According to r2SCAN+rVV10, a film of P6₃/mmc VP(10-10) on Im-3m W(100) has a work of separation of 4.30 J/m², a shortest distance across of 2.37 Å and a contact potential of 0.629 eV.
At the DFT (r2SCAN) level, La₂RhGa (space group P2₁/m) shows a field gradient Vzz (Rh) of -13.2 ×10²¹ V/m², a field gradient's asymmetry (Rh) of 0.56, a field gradient Vzz (Ga) of 5.47 ×10²¹ V/m², a field gradient's asymmetry (Ga) of 0.26, a quadrupole coupling size (Ga) of 22.6 MHz and a highest NQR line (Ga) of 11.4 MHz.